## FeZnPb2O6 (R3), +3% uniaxial strain along [0001], other dimensions held
DFT-HSE06 results
largest local spin magnetic moment μ_spin: 4.155 μB

## orthorhombic Au6LuY (Pmm2), uniaxial strain ε = +0.75% along [001]
DFT-HSE06 results
calculated band gap: 0.00 eV

## rhombohedral Be9Nb2Hf (R-3m)
DFT-r2SCAN results
width of the energy range where the principal components of Re ε differ in sign: 0.00 eV
avg. Im ε_inter for λ from 800 to 2500 nm: 44

## LaNiCuGaSn (P4/nmm)
DFT-r2SCAN results
interband ε2 at 0.5 eV: 89
interband ε2 at 0.75 eV: 50
interband ε2 at 1 eV: 30
interband ε2 at 1.25 eV: 21
interband ε2 at 1.5 eV: 20
interband ε2 at 2 eV: 13

## non-crystalline Si12Sb19Te28Se41 (at.%)
r2SCAN+rVV10 results
remark: a learned potential made the glass
electronic dielectric constant: 10.1
zero-frequency dielectric constant: 24.7

## τ1-Al3Fe3Si2
DFT-r2SCAN results
mean atomic volume: 12.5 Å³ per atom

## Y2ZnS4 (Pnma), Tm on Y's site, site 4a at 0 0 0, in the growth that favours it most
r2SCAN with HSE06 band edges results
formation energy (charge 0, Fermi level at VBM): 0.01 eV

## monoclinic AlH2P3O10 (P2_1/c)
DFT-r2SCAN results
compression modulus: 43 GPa

## orthorhombic CuRb3I2 (Immm)
DFT-HSE06 results
wavenumber of the lowest-lying optical phonon at the Brillouin zone centre (negative if imaginary): 36.91 cm^-1

## orthorhombic FeMo2W (Cmmm)
DFT-r2SCAN results
EFG Vzz (Fe): -1.40 ×10²¹ V/m²
EFG asymmetry parameter η at the Fe site: 0.88

## trigonal ordered CdSe0.8S0.2 (P3m1)
DFT-r2SCAN results
heat of formation: -0.77 eV/atom

## monoclinic Ta3LiO8 (P2_1/c)
DFT-r2SCAN results
F_vib including zero-point energy at 50 K: 70 meV per atom
F_vib including zero-point energy at 100 K: 69 meV per atom
F_vib including zero-point energy at 200 K: 60 meV per atom
F_vib including zero-point energy at 298 K: 44 meV per atom
F_vib including zero-point energy at 600 K: -39 meV per atom
F_vib including zero-point energy at 1000 K: -205 meV per atom

## rhombohedral LaBaNO (R3m), (10-10) plane strained biaxially by +1.5%, remaining dimensions unchanged
DFT-PBEsol results
wavenumber of the lowest-lying optical phonon at the Brillouin zone centre (negative if imaginary): 46.89 cm^-1

## hexagonal HgTe (P6_422)
PBEsol+D3(BJ) results
heat of formation: -0.05 eV/atom
experimental value: HgTe (F-43m): formation enthalpy = -7.6 kcal/mol (298 K)

## rhombohedral CsIClF (R3m)
r2SCAN+rVV10 results
electron mass m* in the basal (ab) plane: 2.4 m₀
electron mass parallel to the c-axis: 0.65 m₀

## CaNiZn (C2/m)
DFT-r2SCAN results
size of the Ni NMR quadrupolar coupling CQ: 9.41 MHz
max. NQR freq. (Ni): 4.88 MHz
EFG Vzz (Zn): 7.10 ×10²¹ V/m²
EFG asymmetry parameter η at the Zn site: 0.13
size of the Zn NMR quadrupolar coupling CQ: 20.9 MHz
max. NQR freq. (Zn): 6.26 MHz